Simulation summary

Formula	Symmetry	Method	Result
ordered Cd$_{0.8}$Hg$_{0.2}$S$_{0.6}$Te$_{0.4}$	Cm, no. 8	Stillinger-Weber (force field)	conventional cell volume 563.0 Å³; number of atoms in the cell 20
HgZn	R-3m	r2SCAN+rVV10	cell volume (hexagonal axes) 229.0 Å³; number of atoms in the cell 12
I5 La3 Si1	P$\bar{1}$, no. 2	PET-MAD-S 1.6 (machine-learned potential)	conventional cell volume (18 atoms) 749.0 Å³
Cl6 In1 Pb1 Y1	P$\bar{3}$1c, no. 163	r2SCAN+rVV10	unit-cell volume (18 atoms) 576.9 Å³
Ag1 Al2 Na1 Te4	I$\bar{4}$, no. 82	r2SCAN+rVV10	cell volume 509.6 Å³; number of formula units Z 2
In2 Lu3 N5	C2/m, no. 12	SevenNet-l3i5 (machine-learned potential)	cell volume V 264.9 Å³; number of formula units Z 2; volume per atom 13.24 Å³
Cu2 Ga1 Sc3	P$\bar{3}$m1, no. 164	r2SCAN+rVV10	cell volume (12 atoms) 208.8 Å³; volume per atom 17.40 Å³
FeSi-type ReSi	-	DFT-PBE	unit-cell volume 110.4 Å³; number of atoms in the cell 8
1T-ZrS$_2$	-	r2SCAN+D3(BJ)	unit cell volume 68.10 Å³; number of formula units Z 1
Be1 Pt1 Zr1	Pnma, no. 62	DFT-r2SCAN	unit cell volume 181.3 Å³; number of formula units Z 4
Fe3 Ga1 Ta2	R$\bar{3}$m, no. 166	DFT-r2SCAN	unit cell volume (hexagonal axes) 246.6 Å³; number of formula units Z 3
CrB-type LaGa	Cmcm, no. 63	DFT-r2SCAN	volume of the unit cell (Z = 4) 224.3 Å³
layered hexagonal AlN	P63/mmc	revPBE+D3(BJ)	unit-cell volume (4 atoms) 37.85 Å³
B4 Nd1	P4/mbm, no. 127	DFT-PBEsol	cell volume V 211.4 Å³; number of formula units Z 4
In2 K1 N4 V1	P3$_1$21, no. 152	DFT-r2SCAN	cell volume V (24 atoms) 358.1 Å³
In1 N5 Sc4	I4/mmm, no. 139	DFT-PBE	unit cell volume 237.4 Å³; number of formula units Z 2; volume per atom 11.87 Å³
Hf5 Zn1	P4/mmm, no. 123	MACE-MPA-0 (machine-learned potential)	unit cell volume 125.7 Å³; number of formula units Z 1
Hg1 S1 Se2 Zn2	Imm2, no. 44	DFT-HSE06	unit cell volume (12 atoms) 287.9 Å³; volume per atom 23.99 Å³
P2 Rb1 Tl1 Zn2	P$\bar{3}$m1, no. 164	DFT-PBEsol	volume of the unit cell 144.3 Å³; number of formula units Z 1; volume per atom 24.06 Å³
As1 Dy1	Fm$\bar{3}$m, no. 225	AM05	volume of the unit cell (Z = 4) 188.3 Å³
Re2SSeTe2	P3m1, No. 156	DFT (LDA)	unit cell volume 123.9 Å³; number of atoms in the cell 6; volume per atom 20.65 Å³
C1 Cr1 W1 Zr1	P$\bar{6}$m2, no. 187	DFT-PBEsol	cell volume (8 atoms) 107.0 Å³
Ag4 B1 C1	P4/mmm, no. 123	DFT-r2SCAN	cell volume V 87.59 Å³; number of formula units Z 1
S2 Se1 Sn2 Te1	Pm, no. 6	rVV10	unit cell volume 161.3 Å³; number of formula units Z 1